Q: What does PBEsol give for Mg2Zn2SeTe3 [Cm]?
A: The calculated band gap is 1.2 eV.